DFT results

compound & space group & system & method & remark & result \\
\hline
lithium platinate (Li2PtO3) & C2/m & at 300 kelvin & DFT (r2SCAN) & - & third-order force as a percentage of the second-order force for classical thermal displacements 15; percent of heat-carrying phonon scattering due to four-phonon processes 21 \\
La2NBr2F & Ibam & nitrogen vacancy & DD-RSH-CAM & further charges may be stable & charge-state transition level (2+/3+) referenced to the VBM 1.90 eV; charge-state transition level (2+/3+) under the CBM 2.66 eV; charge-state transition level (+/2+) referenced to the VBM 2.90 eV; charge-state transition level (+/2+) under the CBM 1.66 eV \\
ZrFeCoAl & F-43m & - & DFT (r2SCAN) & - & volume dependence of the magnetic moment, ∂ln m/∂ln V 2.92; inverse volume compressibility 117 GPa \\
In3Sn & P4/mmm & (001) surface, ending in InSn over 2 In and, on the other side, ending in 2 In over InSn & DFT (r2SCAN) & - & average surface energy 0.40 J/m^2; mean tensile surface stress τ (in-plane average) 1.4 N/m \\
TaIBr3 & Immm & - & r2SCAN+rVV10 & - & E above hull 7 meV atom⁻¹; cohesive energy 3.77 eV atom⁻¹; crystal density 5.88 g/cm³; formation enthalpy with spin-orbit coupling -0.912 eV atom⁻¹ \\
PrH2(110) on AlGaN2(100) [wurtzite (11-20)], coincidence cell 2 & - & - & r2SCAN+rVV10 & - & shortest nearest-neighbour distance across the interface 1.77 Å; dipole-induced potential shift at the interface -2.52 eV \\
Ca2Pt4GeSi3 & P-4m2 & - & DFT (r2SCAN) & - & EFG tensor eigenvalue V_zz for Ca 1.22 ×10²¹ V/m²; electric field gradient asymmetry η at the calcium nucleus 0.15; unsigned quadrupole coupling constant (QCC) of Ca 1.20 MHz; highest nuclear quadrupole resonance frequency of calcium 0.257 MHz; EFG tensor eigenvalue V_zz for Ge -7.79 ×10²¹ V/m²; electric field gradient asymmetry η at the germanium nucleus 0.00 \\
Mg3Y & I4/mmm & - & DFT (r2SCAN) & - & calculated band gap E_g 0.00 eV \\
low quartz (silicon dioxide) & - & vacancy–hafnium complex (V_Si–Hf_Si) & hybrid DFT (HSE06) & a lower state of Hf_Si–v_Si(+1) may be missing; Hf_Si–v_Si can rearrange into a lower defect; shallow levels aren't counted & highest stable q 1 e \\
LiTiTe2 & P-3m1 & - & DFT (r2SCAN) & - & ħω_p 1.22 eV; v_F,rms 2.26 ×10⁵ m/s; interconnect figure of merit ρλ 78.2 ×10⁻¹⁶ Ω m²; lowest plasma frequency ω_p 0.66 eV; ħω_p (max) 1.42 eV; product of bulk resistivity and mean free path (ρ_0λ) along the optimal axis 58.2 ×10⁻¹⁶ Ω m² \\
I-42d AgGaSe2(110) on I-42d CdSiAs2(110) & - & - & r2SCAN+rVV10 & - & work of separation (WoS) 1.21 J/m^2; smallest atom-to-atom distance between the two slabs 2.34 Å; dipole-induced energy shift at the interface 0.18 eV \\
KVOF4 & P21/c & - & DFT (r2SCAN) & - & E above hull 0.0 meV atom⁻¹; cohesive energy 4.75 eV atom⁻¹; crystal density 3.00 g/cm³ \\
C15b AuBe5 & - & - & DFT (r2SCAN) & - & bare Drude plasma energy 5.84 eV; lowest plasmon energy ħω_pl 19.57 eV; threshold photon energy ħω_ib for interband absorption 1.00 eV; total solar absorptance of an opaque surface 52 %; luminous transmittance T_lum for a 10 nm thin film 37 %; average interband ε₂ between 800 and 2500 nm 2.0 \\
Ag2HgGeS2Te2 & C2 & -4.5% [010] uniaxial strain & DFT-PBEsol & - & lowest optical-branch frequency at the BZ center (negative for an imaginary mode) 23.77 cm⁻¹ \\
Na3Zn2PdO6 & C2/m & - & DFT (r2SCAN) & - & mean Bader charge on sodium atoms 0.86 e; mean Bader charge on zinc atoms 1.36 e; mean Bader charge on palladium atoms 1.50 e; mean Bader charge on oxygen atoms -1.13 e \\
RhNb3(PO4)6 & R3 & - & r2SCAN shifted to the HSE06 gap & - & direct absorption edge (α = 1 μm⁻¹) 3.37 eV; calculated offset of the absorption onset above the band gap 0.02 eV; direct absorption edge (α = 10 μm⁻¹) 3.52 eV; α_dir(589 nm) 0.00 per μm; ideal solar conversion efficiency of a 0.5 micron thick PV cell without phonon-assisted absorption 1.9 % \\
FeNiSe & P-3m1 & - & SOGGA & - & net spin moment 0.94 μ_B/atom \\
Rb3KCu2F9 & P-3m1 & - & DFT (r2SCAN) & - & EFG tensor eigenvalue V_zz for K -2.55 ×10²¹ V/m²; electric field gradient asymmetry η at the potassium nucleus 0.24; unsigned quadrupole coupling constant (QCC) of K 3.72 MHz; highest nuclear quadrupole resonance frequency of potassium 1.88 MHz; EFG tensor eigenvalue V_zz for Cu -13.5 ×10²¹ V/m²; electric field gradient asymmetry η at the copper nucleus 0.04 \\
Fe64B22Si14 glass & - & - & DFT (r2SCAN) & a learned potential made the glass; this method failed its lab check & vibrational thermal conductivity κ_vib (300 K) 0.84 W m⁻¹ K⁻¹ \\
Sc3Al5O12 & Ia-3d & at 600 kelvin & DFT (r2SCAN) & - & lattice thermal conductivity κ_L 3.6 W m⁻¹ K⁻¹; isotopically pure κ_ph 3.7 W m⁻¹ K⁻¹; κ_L at 100 nm grain size 3.3 W m⁻¹ K⁻¹; lattice thermal diffusivity 0.97 mm²/s; constant-volume heat capacity 3.73 MJ/(m³ K); C_v-weighted anharmonic phonon linewidth as % of frequency 5.8 \\
Ca2CrNbO6 & P21/c & (001) surface, ending in 2 O over CrNb, from the bulk band edges & r2SCAN+U & - & surface ionization energy 5.44 eV \\
MgBe2As2 & P-3m1 & - & DFT (r2SCAN) & - & highest polar longitudinal optical phonon frequency 506 cm⁻¹ \\
KBaSb & P63/mmc & - & TPSS & - & atomic volume 39.5 A^3/atom \\
Sm4O4Se3 & Amm2 & at 300 K & DFT (r2SCAN) & - & lattice thermal conductivity κ_L of an individual 100 nm crystallite along the a axis 4.0 W m⁻¹ K⁻¹; single-grain lattice thermal conductivity κ_l (b axis, 100 nm grain) 5.3 W m⁻¹ K⁻¹; lattice thermal conductivity along the c axis within a single 100 nm grain 1.6 W m⁻¹ K⁻¹ \\
TbPO4 & I41/amd & O vacancy & r2SCAN with HSE06 band edges & further charges may be stable; 4f levels left out & charge-state transition level (0/2+) referenced to the VBM 2.80 eV; charge-state transition level (0/2+) under the CBM 5.08 eV; charge-state transition level (-/0) referenced to the VBM 6.92 eV; charge-state transition level (-/0) under the CBM 0.96 eV \\
Rb4Li2BiSb & Amm2 & -1.5% uniaxial strain along [001] & DFT (r2SCAN) & - & atomic volume 40.3 A^3/atom \\
wurtzite-stannite Cu2CdSiSe4 & - & copper antisite on the silicon site & r2SCAN with HSE06 band edges & - & number of unpaired electrons (q = 0) 1; number of unpaired electrons (q = -1) 2; number of unpaired electrons (q = -2) 1 \\
SrLa2InO & P4/mmm & - & r2SCAN+rVV10 & - & real part of the dielectric function at 633 nm -4.6; imaginary part of the dielectric constant at a wavelength of 633 nm 16 \\
CmBr4 & P-1 & - & r2SCAN+rVV10 & - & calculated lowest direct bandgap 2.40 eV \\
calcium peroxide (CaO2) & Pna2_1 & biaxial ε_∥ = -3%, (001) plane & vdW-DF-cx & - & atomic volume 11.9 A^3/atom \\
Sc4RhZn3 & P4/mmm & - & DFT (r2SCAN) & - & reflectance at 450 nm 42 %; reflectance at 550 nm 45 %; reflectance at 633 nm 50 %; reflectance at 650 nm 52 % \\
Mg3CdO4 & Pmn2_1 & at 300 kelvin & DFT (r2SCAN) & - & median mean free path (MFP) of heat-conducting phonons 200 nm; median phonon group velocity (heat-carrying modes) 3.0 km/s; median lifetime of the phonons responsible for heat conduction 59 ps \\